Calculations on intermetallic Ti₄Fe₃Co₂ [P3̄m1] with r²SCAN yield a site-projected magnetic moment of Co of 1.48 μ_B. Calculations on the rhodium gallium boride Rh₁₂GaB₆ [Im3̄] with r²SCAN yield a site-projected magnetic moment of Rh of 0.18 μ_B. Calculations on intermetallic CoNiPd₆ [P4/mmm] with r²SCAN yield a site-projected magnetic moment of Co of 2.30 μ_B and a site-projected magnetic moment of Ni of 1.05 μ_B. Calculations on K3Ce3MgSe8 [R-3m] with r2SCAN+rVV10 yield a site-projected magnetic moment of Ce of 0.42 μ_B. With r²SCAN, we obtain for Y4Fe2InGe4 [C2/m] a site-projected magnetic moment of Fe of 2.81 μ_B and a site-projected magnetic moment of In of -0.03 μ_B. With r2SCAN+U, we obtain for K₂UBrCl₆ [P1] a site-projected magnetic moment of U of 1.12 μ_B. With r²SCAN, we obtain for intermetallic La₅Sc₄Ag₄ [I4/m] a site-projected magnetic moment of Sc of 0.28 μ_B. With r²SCAN, we obtain for the barium calcium platinum oxide Ba₃CaPt₂O₉ [P3̄m1] a site-projected magnetic moment of Pt of 0.33 μ_B.